1. Ag2PdP2O7 (space group C2/c): r²SCAN S_vib at 50 K 43 J/(mol K), S_vib at 100 K 102 J/(mol K), S_vib at 200 K 198 J/(mol K), S_vib at 298 K 274 J/(mol K), S_vib at 600 K 440 J/(mol K), S_vib at 1000 K 581 J/(mol K)
2. NaVO₂ (space group C2/m): r²SCAN+U S_vib at 50 K 1.6 J/(mol K), S_vib at 100 K 11.2 J/(mol K), S_vib at 200 K 41.2 J/(mol K), S_vib at 298 K 69.6 J/(mol K), S_vib at 600 K 130.4 J/(mol K), S_vib at 1000 K 179.6 J/(mol K)
3. Ti₅VC₆ (space group C2/m): r²SCAN S_vib at 50 K 2 J/(mol K), S_vib at 100 K 19 J/(mol K), S_vib at 200 K 83 J/(mol K), S_vib at 298 K 154 J/(mol K), S_vib at 600 K 322 J/(mol K), S_vib at 1000 K 466 J/(mol K)
4. Ac₂NI₂Cl (space group Ibam): r²SCAN+rVV10 S_vib at 50 K 46.2 J/(mol K), S_vib at 100 K 106.8 J/(mol K), S_vib at 200 K 189.6 J/(mol K), S_vib at 298 K 243.6 J/(mol K), S_vib at 600 K 343.8 J/(mol K), S_vib at 1000 K 419.4 J/(mol K)